First-principles data

formula; space group; theory; unit-cell volume [Å³]; number of formula units Z
Cl2 I1 K3; P-3m1, no. 164; PBEsol; 205.5; 1